HSE06 hybrid DFT predicts that tetragonal Cu1 Rh1 Ta2 (P4/mmm) has a lowest optical phonon at the zone centre (negative if imaginary) of 98.71 cm⁻¹.

MACE-MPA-0 (machine-learned potential) predicts that tetragonal P3 Rh4 Sr1 (P4/mmm) has a lowest optical phonon at the zone centre (negative if imaginary) of 58.23 cm⁻¹.

DFT (PBEsol) predicts that rhombohedral Cd1 Hg2 S5 Zn2 (R3m) has a lowest optical phonon at the zone centre (negative if imaginary) of 20.86 cm⁻¹.

optB88-vdW gives rhombohedral Ga1 La1 Pd2 (R3̄m) a lowest optical phonon at the zone centre (negative if imaginary) of 94.97 cm⁻¹.

HSE12s predicts that SrAgIn (Imm2) (-2.25% biaxial strain in the (001) plane) has a lowest optical phonon at the zone centre (negative if imaginary) of 59.58 cm⁻¹.

rVV10 predicts that orthorhombic S (Cmcm) (at 2 GPa) has a lowest optical phonon at the zone centre (negative if imaginary) of 79.52 cm⁻¹.

r²SCAN+rVV10 predicts that 2H-VTe₂ has a lowest optical phonon at the zone centre (negative if imaginary) of 22.98 cm⁻¹.

PET-MAD-S 1.6 (machine-learned potential) gives monoclinic As3 Sr1 (C2/m) a lowest optical phonon at the zone centre (negative if imaginary) of 52.51 cm⁻¹.

DFT (PBEsol) predicts that MgZnSn (P63mc) has a lowest optical phonon at the zone centre (negative if imaginary) of 65.56 cm⁻¹, a resistivity from phonons at 300 K (in the basal plane) of 22.94 μΩ cm, a resistivity from phonons at 300 K (along c) of 27.97 μΩ cm, an electron-phonon coupling constant λ of 0.507 and an electrons' mean free path at 300 K of 7.788 nm.

r2SCAN meta-GGA gives tetragonal Al2 Ga1 N5 Sc2 (I4̄m2) a lowest optical phonon at the zone centre (negative if imaginary) of 100.6 cm⁻¹, a mean electronic relative permittivity of 5.459, a long-wavelength refractive index (mean over directions) of 2.337 and a birefringence (extraordinary less ordinary index) of 0.033.

r2SCAN meta-GGA gives orthorhombic Cs1 Se3 V1 (C222₁) a lowest optical phonon at the zone centre (negative if imaginary) of 33.58 cm⁻¹.

HSE06+D3(BJ) predicts that trigonal Pt2 S3 Te1 (P3m1) (+3% biaxial strain in the (0001) plane, other dimensions held) (remark: doubtful: it relaxed to a cell whose proportions differ from the given one's by over 8%) has a lowest optical phonon at the zone centre (negative if imaginary) of 43.27 cm⁻¹.

r2SCAN meta-GGA predicts that CaAg (Cmcm) has a lowest optical phonon at the zone centre (negative if imaginary) of 75.93 cm⁻¹, an electron-phonon coupling constant λ of 0.274 and an electrons' mean free path at 300 K of 14.03 nm.

PET-OMat-S (machine-learned potential) predicts that tetragonal In1 Ru1 Zr2 (P4/mmm) has a lowest optical phonon at the zone centre (negative if imaginary) of 83.45 cm⁻¹.

DFT (PBEsol) gives tetragonal Ge2 Ni1 Y1 Zn1 (I4̄m2) a lowest optical phonon at the zone centre (negative if imaginary) of 56.00 cm⁻¹.

PET-OMat-S (machine-learned potential) predicts that BaGe2Si2 (P-3m1) has a lowest optical phonon at the zone centre (negative if imaginary) of 74.32 cm⁻¹.